- V2C [Pbcn]: r²SCAN shear modulus 125 GPa, Young's modulus 324 GPa
- CrPt2Al4 [R-3m]: r²SCAN shear modulus 89.6 GPa, Young's modulus 226 GPa, Poisson ratio 0.26, density 8.52 g/cm³, hydrostatic bulk modulus 157 GPa, universal anisotropy index 0.22
- Cu2Mg9S10 [P-3m1]: GGA-PBEsol shear modulus 44 GPa, Young's modulus 111 GPa
- ScV6Sn6 [P6/mmm]: r²SCAN shear modulus 86.1 GPa, Young's modulus 211 GPa, Poisson ratio 0.23, density 7.50 g/cm³, hydrostatic bulk modulus 128 GPa, universal anisotropy index 0.06